Crystal & Symmetry & Method & Result \\
\hline
BaPd$_{2}$Si & No. 166 & DFT-HSE06 & unit cell volume (hexagonal axes, Z = 3) 271.7 Å³; volume per atom 22.64 Å³ \\
Ti$_{2}$Al$_{3}$ & No. 12 & MS-PBEl & conventional cell volume 163.9 Å³; number of atoms in the cell 10 \\
TaMo$_{5}$ & No. 10 & EAM (force field) & cell volume (Z = 1) 95.57 Å³ \\
Co2Ir5Ge & Amm2 & DFT-r2SCAN & conventional cell volume 216.8 Å³; number of formula units Z 2; volume per atom 13.55 Å³ \\
Cs2SnI2Cl2 & Fmm2 & HSEsol & unit cell volume 1164 Å³; number of atoms in the cell 28 \\
RuIn2 & Fddd & DFT-r2SCAN & unit cell volume 440.6 Å³; number of atoms in the cell 24; volume per atom 18.36 Å³ \\
NdFeSi & P4/nmm & DFT-r2SCAN & unit cell volume (Z = 2) 117.8 Å³; volume per atom 19.64 Å³ \\
Mo$_{5}$NbRh$_{2}$ & No. 115 & PET-OMAD-S (machine-learned potential) & volume of the conventional unit cell (8 atoms) 121.7 Å³; volume per atom 15.21 Å³ \\
ThMnOsGe$_{2}$ & No. 119 & DFT-r2SCAN & cell volume (Z = 2) 183.2 Å³ \\
layered perovskite strontium orthotitanate & - & BEEF-vdW & volume of the conventional unit cell 196.6 Å³; number of formula units Z 2; volume per atom 14.04 Å³ \\
CoFeBi$_{2}$O$_{8}$ & No. 65 & MACE-MPA-0 (machine-learned potential) & unit cell volume (24 atoms) 298.1 Å³ \\
KMgAs & No. 129 & WC & unit cell volume 158.6 Å³; number of atoms in the cell 6; volume per atom 26.44 Å³ \\
CsKSn2Br6 & P4/mmm & SevenNet-l3i5 (machine-learned potential) & unit-cell volume 403.4 Å³; number of formula units Z 1; volume per atom 40.34 Å³ \\
ordered Hg$_{0.6}$Zn$_{0.4}$Te & No. 119 & DFT (LDA) & conventional cell volume 623.5 Å³; number of atoms in the cell 20; volume per atom 31.18 Å³ \\
neodymium cuprate & No. 139 & DFT-r2SCAN & volume of the unit cell 184.3 Å³; number of atoms in the cell 14 \\
Ga2TeSSe & Cc & PET-OMAD-S (machine-learned potential) & unit cell volume 564.8 Å³; number of formula units Z 4; volume per atom 28.24 Å³ \\